Simulation summary

According to DFT-LDA, a two-dimensional structure of 2H-tin disulfide (1 layer thick) has a cleavage energy of 0.29 J/m².

According to r²SCAN+rVV10, a two-dimensional structure of Sb4SSe3Te2 [Cm] (layer count 2) has a cleavage energy of 0.36 J/m².

At the PBE+D3(BJ) level, a two-dimensional structure of Bi2Te2Se [R-3m] (1 layer thick) shows a cleavage energy of 0.43 J/m².

At the DFT-LDA level, a two-dimensional structure of GeBi2Te4 [R-3m] (1 layer thick) shows a cleavage energy of 0.29 J/m².